First-principles data

PBEsol predicts that monoclinic Ca₄PBr₅ [C2/m, #12] has a unit cell volume (20 atoms) of 593.9 Å³.
r²SCAN+rVV10 gives tetragonal scandium chromium arsenide ScCr₂As₂ [P4/nmm, #129] a unit cell volume of 1389 Å³, a number of formula units Z of 16 and a volume per atom of 17.36 Å³.
r2SCAN predicts that trigonal AcSc(PO₄)₂ [P3̄m1, #164] has a unit cell volume of 166.8 Å³ and a number of atoms in the cell of 12.
PBE predicts that orthorhombic bismuth tantalum oxide BiTaO₄ [Cmc2₁, #36] has a unit cell volume of 348.8 Å³ and a number of formula units Z of 4.
SCAN predicts that B2 PtAl [Pm-3m] has a unit cell volume of 27.99 Å³ and a number of formula units Z of 1.
rev-vdW-DF2 predicts that monoclinic Mo₄Se₃Te₅ [Pm, #6] has a unit cell volume of 281.8 Å³, a number of formula units Z of 1 and a volume per atom of 23.48 Å³.
r2SCAN gives cubic barium lanthanum copper oxide BaLa₃Cu₄O₁₂ [Im3̄, #204] a unit cell volume (40 atoms) of 462.0 Å³ and a volume per atom of 11.55 Å³.
r2SCAN gives tetragonal Ba-Cu-Zn compound BaCu₂Zn₉ [I4₁/amd, #141] a unit cell volume (48 atoms) of 770.9 Å³.
r2SCAN gives TaTi4Al5 [P4/mmm] a unit cell volume of 161.6 Å³, a number of formula units Z of 1 and a volume per atom of 16.16 Å³.
MACE-MPA-0 (machine-learned potential) predicts that cubic tin carbide Sn₇C [P4̄3m, #215] has a unit cell volume of 234.9 Å³ and a number of formula units Z of 1.
MACE-MPA-0 (machine-learned potential) predicts that tetragonal barium strontium titanium oxide BaSrTi₂O₆ [I4mm, #107] has a unit cell volume of 257.5 Å³ and a number of atoms in the cell of 20.
PBEsol predicts that hexagonal Ag-Pd-Sn compound Ag₂PdSn [P6̄m2, #187] has a unit cell volume of 72.68 Å³ and a number of formula units Z of 1.
optPBE-vdW gives cubic K-Au compound KAu [Fm3̄m, #225] a unit cell volume (Z = 4) of 310.2 Å³.
r2SCAN gives monoclinic La₃Y₂LuSb₃As₃ [Cm, #8] a unit cell volume (24 atoms) of 706.5 Å³.
PBE gives monoclinic Al₂GeSiO₇ [Cm, #8] a unit cell volume (22 atoms) of 237.2 Å³.
SOGGA gives orthorhombic La-Pt-Ni compound La₄PtNi₃ [Pmm2, #25] a unit cell volume of 176.8 Å³ and a number of formula units Z of 1.
r2SCAN gives orthorhombic Hf-Ti-In compound Hf₃Ti₂In [Cmmm, #65] a unit cell volume (Z = 2) of 247.3 Å³.
LDA gives hcp Cu [P6₃/mmc, #194] a unit cell volume of 21.68 Å³, a number of atoms in the cell of 2 and a volume per atom of 10.84 Å³.
SevenNet-l3i5 (machine-learned potential) gives orthorhombic gold oxide Au₂O₃ [Fdd2, #43] a unit cell volume of 562.2 Å³, a number of formula units Z of 8 and a volume per atom of 14.05 Å³.
WC predicts that cubic nickel copper telluride NiCuTe [F4̄3m, #216] has a unit cell volume of 194.4 Å³ and a number of atoms in the cell of 12.
PET-OMAD-S (machine-learned potential) gives β-PbF₂ a unit cell volume of 205.3 Å³, a number of formula units Z of 4 and a volume per atom of 17.11 Å³.
r2SCAN predicts that Ru2ZrIn [Fm-3m] has a unit cell volume (16 atoms) of 268.3 Å³ and a volume per atom of 16.77 Å³.
r2SCAN gives FePd5 [P-62m] a unit cell volume (Z = 1) of 87.58 Å³.
EAM (force field) predicts that triclinic Ag-Al compound AgAl₇ [P1̄, #2] has a unit cell volume (Z = 1) of 133.2 Å³.
PBE0 gives cubic perovskite CsYbF3 [Pm-3m] a unit cell volume (Z = 1) of 100.2 Å³.
r2SCAN predicts that hexagonal potassium niobium oxide KNbO₂ [P6₃/mmc, #194] has a unit cell volume (8 atoms) of 102.0 Å³ and a volume per atom of 12.75 Å³.
r2SCAN gives tetragonal Sc-Zr-Al compound ScZr₉Al₂ [P4/mmm, #123] a unit cell volume of 262.1 Å³ and a number of atoms in the cell of 12.
rVV10 predicts that rhombohedral SnSbAs₂ [R3m, #160] has a unit cell volume (hexagonal axes) of 331.9 Å³, a number of formula units Z of 3 and a volume per atom of 27.66 Å³.
PET-MAD-S 1.6 (machine-learned potential) predicts that face-centered cubic Al has a unit cell volume (4 atoms) of 63.72 Å³.
r2SCAN predicts that hexagonal NaTi₁₂B₆O₆N₆ [P6̄2m, #189] has a unit cell volume (Z = 1) of 320.2 Å³ and a volume per atom of 10.33 Å³.
r2SCAN gives cubic Be-Fe-Pb compound Be₄FePb [F4̄3m, #216] a unit cell volume of 255.1 Å³ and a number of atoms in the cell of 24.
PET-OMat-S (machine-learned potential) predicts that monoclinic PtVGeSi [Pm, #6] has a unit cell volume of 122.6 Å³ and a number of atoms in the cell of 8.